{"formula": "LiMnVO4", "sg": "Cmcm, #63", "xc": "r2SCAN+U", "bulk modulus [GPa]": 100}
{"formula": "Sr6Ag5Zn", "sg": "Cmmm, #65", "xc": "r²SCAN", "Sr–Ag nearest-neighbor distance [angstrom]": 3.35, "Sr–Zn nearest-neighbor distance [angstrom]": 3.36}
{"formula": "AgCuPdO4", "sg": "Imma, #74", "xc": "r²SCAN", "magnetic polarization J [T]": 0.007, "spin polarization of the density of states at the Fermi level [%]": 60}
{"formula": "La2CuSi3", "sg": "Imm2, #44", "xc": "r²SCAN", "net magnetization [Bohr magnetons per atom]": 0.1}
{"formula": "ErRuSi", "sg": "Pnma, #62", "xc": "r²SCAN", "formation energy [eV atom⁻¹]": -0.9}
{"formula": "HfNb2C3", "sg": "P4/nmm", "case": "(110) surface", "xc": "r²SCAN", "vacuum work function [eV]": 3.6}
{"formula": "Ti4Co3Ir", "sg": "R-3m, #166", "xc": "r²SCAN", "ε2^inter(3 eV)": 27, "ε2^inter(5 eV)": 12}
{"formula": "NaH2AsO4·H2O", "sg": "P21/m", "xc": "HSE06", "calculated direct band gap [eV]": 6.17}
{"formula": "Cu2MgSiS4", "sg": "I-42m, #121", "case": "electrons as charge carriers", "xc": "r2SCAN+SOC", "peak relaxation-time-normalized power factor at 300 K [×10¹⁰ W/(m K² s)]": 17, "peak relaxation-time-normalized power factor at 600 K [×10¹⁰ W/(m K² s)]": 48, "peak relaxation-time-normalized power factor at 900 K [×10¹⁰ W/(m K² s)]": 76}
{"formula": "Sr3LaCr2Mo2O12", "sg": "Pm, #6", "xc": "r2SCAN+U shifted to the HSE06 gap", "RI (long-wavelength limit)": 2.53, "high-frequency dielectric constant": 6.39, "index of refraction n for 589 nm light": 2.17, "Δn(λ → ∞)": 0.106, "birefringence Δn at 589 nm": 0.054, "direct optical absorption onset E_onset at 1 μm⁻¹ [eV]": 1.22}
{"formula": "CaTaWC", "sg": "Cmcm, #63", "xc": "r²SCAN", "remark": "the magnetic order is undecided", "maximum local magnetic moment [μ_B]": 0.07, "magnetic polarization J [T]": 0.01, "Fermi-level spin polarization magnitude [%]": 5}
{"formula": "Pd5SnSi", "sg": "P4/mmm", "xc": "LDA", "density of states within about 0.2 eV of the Fermi energy [states/eV per atom]": 0.136}